## epsilon-Bi₂O₃
HSE06 results
unit cell volume: 383.0 Å³
number of formula units Z: 4